PET-OMAD-S (machine-learned potential) predicts that HgZn$_{4}$Se$_{3}$Te$_{2}$ (R3m, No. 160) has a unit cell volume (hexagonal axes, 30 atoms) of 770.5 Å³.